PbS2 (R-3m), constrained to the SnS2 lattice
functional: r²SCAN+D3(BJ)
softest optical mode frequency at q = 0 (negative if unstable): 19.51 1/cm

Sr2Ge (Fm-3m)
functional: DFT-r2SCAN
softest optical mode frequency at q = 0 (negative if unstable): 120.6 1/cm
mean κ_lat (T = 300 K): 3.734 W m-1 K-1
average κL at 300 K (isotopically pure): 3.763 W m-1 K-1

BiCs2OF5 (I4mm)
functional: SevenNet-0 (machine-learned potential)
softest optical mode frequency at q = 0 (negative if unstable): 10.09 1/cm

Ba2MnZn2P2O2 (I4/mmm), on the lattice of Ba2MnZn2As2O2
functional: PET-OMat-S (machine-learned potential)
softest optical mode frequency at q = 0 (negative if unstable): 53.91 1/cm